romarchite (SnO), Na–Na defect pair (Na_{Sn}–Na_{Sn}) / HSE06 / total magnetisation (charge state -2) 0 Bohr magnetons
rhombohedral Al₃B₄N₇ (R3m), at 2.5 GPa / PET-OMat-S (machine-learned potential) / isotropic average of the lattice thermal conductivity tensor at 300 K 48.52 W/(m K) / lattice thermal conductivity perpendicular to the c axis at 300 K 48.75 W/(m K) / c-axis lattice thermal conductivity at 300 K 48.06 W/(m K) / average κ_L at 300 K (isotopically pure) 49.61 W/(m K)
monoclinic Co₃Se₄ (cobalt selenide) (P2/m) / r2SCAN / total magnetic moment per atom 0.00 μB/atom
SrNb2O6 (P21/c), interstitial Nb / DD-RSH-CAM (remark: further charges may be stable) / (5+/3+) charge transition level above the VBM 3.96 eV / (5+/3+) charge transition level below the CBM 1.66 eV / (3+/2+) charge transition level above the VBM 4.30 eV / (3+/2+) charge transition level below the CBM 1.32 eV / (2+/+) charge transition level above the VBM 4.51 eV / (2+/+) charge transition level below the CBM 1.10 eV